## V3Mo7 (space group C2/m)
r²SCAN results
V 3d partial density of states at the Fermi level per eV per V atom: 0.48
Mo 4d partial density of states at the Fermi level per eV per Mo atom: 0.33

## Zn7GaAl4 (space group P-3m1)
r²SCAN results
Zn 3d partial density of states at the Fermi level per eV per Zn atom: 0.010
Ga 4s partial density of states at the Fermi level per eV per Ga atom: 0.11
Ga 4p partial density of states at the Fermi level per eV per Ga atom: 0.22
Al 3p partial density of states at the Fermi level per eV per Al atom: 0.24

## NiCuZn2 (space group Fm-3m)
r²SCAN results
Ni 3d partial density of states at the Fermi level per eV per Ni atom: 0.58
Cu 3d partial density of states at the Fermi level per eV per Cu atom: 0.087
Zn 3d partial density of states at the Fermi level per eV per Zn atom: 0.010

## TiAl2 (space group I4_1/amd, no. 141)
r²SCAN results
Ti 3d partial density of states at the Fermi level per eV per Ti atom: 0.70
Al 3p partial density of states at the Fermi level per eV per Al atom: 0.096